DFT results

PBEsol predicts that Mg6Sb2PAs (space group C2/m) has a unit cell volume (20 atoms) of 503.3 Å³.
r2SCAN predicts that the Ta-Os-Ir compound TaOs6Ir3 (space group P2_1/m, #11) has a unit cell volume of 286.8 Å³, a number of formula units Z of 2 and a volume per atom of 14.34 Å³.
r2SCAN+U predicts that manganese iron oxide (MnFeO3) (space group C2/c, #15) has a unit cell volume (80 atoms) of 832.8 Å³ and a volume per atom of 10.41 Å³.
PBEsol gives FrK2I2Br (space group Cm, #8) a unit cell volume of 1079 Å³ and a number of atoms in the cell of 24.
PBEsol gives the Ta-Nb-Ga compound Ta2NbGa2 (space group P4/mbm, #127) a unit cell volume of 162.7 Å³, a number of formula units Z of 2 and a volume per atom of 16.27 Å³.
LDA gives titanium tungsten molybdenum silicide (Ti2WMoSi4) (space group Pm, #6) a unit cell volume of 111.8 Å³, a number of formula units Z of 1 and a volume per atom of 13.98 Å³.
PET-OMAD-S (machine-learned potential) gives cadmium tin sulfide (CdSnS2) (space group P-4m2, #115) a unit cell volume of 115.0 Å³, a number of atoms in the cell of 4 and a volume per atom of 28.75 Å³.
PET-OMAD-S (machine-learned potential) predicts that In2SbPS6 (space group Pmn2_1, #31) has a unit cell volume (20 atoms) of 459.6 Å³ and a volume per atom of 22.98 Å³.